DFT results

Within r²SCAN, AlGa3N2PAs in Cm is found to have a max. Γ phonon freq. (computed cell) of 563.6 cm⁻¹ and an excess enthalpy over a mechanical mixture of I-42m Ga4N2PAs and I-42m Al4N2PAs of -3.731 meV per atom.
Within PET-OMat-S (machine-learned potential), ZnFeO2 in Pmmm is found to have a max. Γ phonon freq. (computed cell) of 486.8 cm⁻¹.